{"formula": "Ga₂AgAsSe₂", "sg": "I4̄m2, No. 119", "xc": "DFT-HSE06", "volume of the conventional unit cell (12 atoms) [Å³]": 293.4}
{"formula": "CuY₂O₄", "sg": "Cmce, No. 64", "xc": "SevenNet-l3i5 (machine-learned potential)", "volume of the conventional unit cell [Å³]": 361.2, "number of formula units Z": 4}
{"formula": "Pd₆MoZr", "sg": "I4₁/amd, No. 141", "xc": "DFT-r2SCAN", "volume of the conventional unit cell (32 atoms) [Å³]": 493.1}
{"formula": "H₂HfTeO₆", "sg": "R3̄, No. 148", "xc": "DFT-PBE", "volume of the conventional unit cell (hexagonal axes) [Å³]": 279.2, "number of atoms in the cell": 30}
{"formula": "Sr2SiGeH12", "sg": "R-3m", "xc": "PBEsol+D3", "volume of the conventional unit cell (hexagonal axes) [Å³]": 457.3, "number of atoms in the cell": 48}
{"formula": "Si₇C₃O₂N₄", "sg": "Cmc2₁, No. 36", "xc": "DFT-r2SCAN", "volume of the conventional unit cell (Z = 4) [Å³]": 694.4}
{"formula": "TiV2Au", "sg": "F-43m", "xc": "MS1", "volume of the conventional unit cell (16 atoms) [Å³]": 237.6, "volume per atom [Å³]": 14.85}
{"formula": "K3Ta2AsS11", "sg": "Cc", "xc": "DFT-r2SCAN", "volume of the conventional unit cell [Å³]": 1733, "number of atoms in the cell": 68}
{"formula": "Ti₄MnTe₈", "sg": "C2/m, No. 12", "xc": "r2SCAN+rVV10", "volume of the conventional unit cell [Å³]": 677.3, "number of formula units Z": 2}
{"formula": "Hf₂SiGe", "sg": "Pmmm, No. 47", "xc": "DFT-PBEsol", "volume of the conventional unit cell [Å³]": 70.50, "number of formula units Z": 1, "volume per atom [Å³]": 17.62}
{"formula": "Au₄Sc", "sg": "I4/m, No. 87", "xc": "DFT-r2SCAN", "volume of the conventional unit cell [Å³]": 177.1, "number of formula units Z": 2, "volume per atom [Å³]": 17.71}
{"formula": "InIr₂Mg₂Sc₅", "sg": "P4/mbm, No. 127", "xc": "DFT-r2SCAN", "volume of the conventional unit cell (Z = 2) [Å³]": 443.8}
{"formula": "simple cubic Sb", "xc": "MACE-MPA-0 (machine-learned potential)", "volume of the conventional unit cell (1 atom) [Å³]": 29.97}
{"formula": "Au₂RbAs", "sg": "Cmcm, No. 63", "xc": "PET-MAD-S 1.6+D3(BJ) (machine-learned potential)", "volume of the conventional unit cell (16 atoms) [Å³]": 476.8}
{"formula": "Al₃Ni₆V", "sg": "P2₁/m, No. 11", "xc": "DFT-r2SCAN", "volume of the conventional unit cell [Å³]": 229.2, "number of atoms in the cell": 20, "volume per atom [Å³]": 11.46}
{"formula": "La5Pd6", "sg": "Cmmm", "xc": "DFT-r2SCAN", "volume of the conventional unit cell (Z = 2) [Å³]": 547.8}